Calculated properties

When Tm6CoSi2S14 [P3] is calculated with PBE, the conventional cell volume (23 atoms) is 462.3 Å³.

We ran BEEF-vdW on Ga4Au4ZrHfBa2 [No. 44] and found that its unit-cell volume is 568.4 Å³ and its number of atoms in the cell is 24.

When SrHfO3 (strontium hafnium oxide) [No. 62] is calculated with optB88-vdW, the unit-cell volume (20 atoms) is 275.8 Å³.

We ran MACE-MPA-0 (machine-learned potential) on Cd2RbCsAs2 [No. 99] and found that its cell volume (6 atoms) is 197.7 Å³ and its volume per atom is 32.95 Å³.

We ran PBEsol on AlGa2ScN4 [No. 166] and found that its unit cell volume (hexagonal axes, 24 atoms) is 230.1 Å³.

We ran rVV10 on PtHf2Se6 [No. 164] and found that its unit cell volume is 222.2 Å³, its number of atoms in the cell is 9 and its volume per atom is 24.69 Å³.

We ran MACE-MPA-0+D3(BJ) (machine-learned potential) on YAuO2 [P63/mmc] and found that its unit-cell volume is 133.9 Å³ and its number of formula units Z is 2.

We ran r2SCAN on AgSbS2 (silver antimony disulfide) [No. 227] and found that its cell volume V (64 atoms) is 1364 Å³.

When wurtzite ZnTe [P63mc] is calculated with PBEsol, the unit cell volume (Z = 2) is 111.2 Å³.

We ran r2SCAN on ThOsSiO [P4/nmm] and found that its volume of the unit cell is 134.7 Å³ and its number of atoms in the cell is 8.

When TiGe2N4 [No. 160] is calculated with WC, the unit-cell volume (hexagonal axes) is 443.2 Å³, the number of atoms in the cell is 42 and the volume per atom is 10.55 Å³.

We ran N12 on Sn2AuNi3 [No. 191] and found that its conventional cell volume (Z = 1) is 98.20 Å³.

We ran HSE06 on Ag3NiBa2Si2 [No. 156] and found that its conventional cell volume (8 atoms) is 192.9 Å³.

When Ti4Cu2Co [No. 166] is calculated with PBEsol, the volume of the conventional unit cell (hexagonal axes) is 302.5 Å³ and the number of atoms in the cell is 21.

When Pd8EuErB2 [No. 191] is calculated with PBE+U, the unit cell volume is 196.9 Å³ and the number of atoms in the cell is 12.

We ran r2SCAN on Ga4PtMn [No. 131] and found that its conventional cell volume is 203.9 Å³, its number of formula units Z is 2 and its volume per atom is 16.99 Å³.

We ran r2SCAN on Co5Mo6Si7 [No. 40] and found that its unit cell volume (72 atoms) is 871.9 Å³.

We ran r2SCAN on Na3KN4Cl2 [No. 8] and found that its unit cell volume is 367.3 Å³ and its number of formula units Z is 2.

We ran EAM (force field) on FeNi5 [P4/mmm] and found that its unit cell volume (Z = 1) is 66.10 Å³.

We ran PBEsol on FeKO3 [No. 221] and found that its unit cell volume (Z = 1) is 53.37 Å³.

When CoPdGe [Cmcm] is calculated with r2SCAN, the unit cell volume (Z = 4) is 164.8 Å³.

When Pd8MgSb2 [No. 123] is calculated with r2SCAN, the unit cell volume is 184.6 Å³ and the number of formula units Z is 1.

When Mg2LiNTe [No. 123] is calculated with PBEsol, the unit cell volume (Z = 1) is 78.86 Å³ and the volume per atom is 15.77 Å³.

When YLaP2 [No. 123] is calculated with mBEEF, the volume of the unit cell (Z = 1) is 101.9 Å³.